MACE-MPA-0 (machine-learned potential) predicts that Sr$_2$TiGeO$_6$ (Fm-3m, #225) has a unit cell volume of 470.4 Å³, a number of formula units Z of 4 and a volume per atom of 11.76 Å³.